First-principles data

We ran r2SCAN+D3(BJ) on Zn5Cu4 in No. 139 and found that its unit cell volume (Z = 2) is 221.8 Å³ and its volume per atom is 12.32 Å³.

When HfAgZn2 in No. 216 is calculated with HSE, the volume of the unit cell is 270.9 Å³ and the number of atoms in the cell is 16.

We ran MACE-MPA-0 (machine-learned potential) on Li16Ta2P8O in No. 148 and found that its conventional cell volume (hexagonal axes, 81 atoms) is 1288 Å³ and its volume per atom is 15.90 Å³.

We ran MACE-MPA-0 (machine-learned potential) on Sc4IrCoFe2 in No. 166 and found that its cell volume (hexagonal axes) is 380.7 Å³ and its number of atoms in the cell is 24.

When Ba4MnZn3Ge4 in No. 121 is calculated with GGA-PBEsol, the volume of the conventional unit cell is 605.7 Å³ and the number of formula units Z is 2.

When LiRuO3 in No. 161 is calculated with GGA-PBEsol, the unit cell volume (hexagonal axes, Z = 6) is 283.4 Å³.

When Li3Al2H8(BH4) in No. 62 is calculated with r²SCAN, the cell volume V (72 atoms) is 918.0 Å³.

We ran GGA-PBE on HfTiRu2O8 in No. 10 and found that its unit cell volume (12 atoms) is 135.9 Å³.

When In3Ga3SSe5 in No. 8 is calculated with HSE06+D3(BJ), the conventional cell volume (Z = 2) is 610.9 Å³ and the volume per atom is 25.46 Å³.

When ZnSbAs in P3m1 is calculated with GGA-PBEsol, the cell volume V is 62.80 Å³, the number of atoms in the cell is 3 and the volume per atom is 20.93 Å³.

We ran r²SCAN on LaRu2Ge2 in I4/mmm and found that its unit-cell volume is 188.2 Å³, its number of formula units Z is 2 and its volume per atom is 18.82 Å³.

When Rb3K2NpS6 in No. 12 is calculated with r2SCAN+rVV10, the cell volume V is 723.1 Å³, the number of formula units Z is 2 and the volume per atom is 30.13 Å³.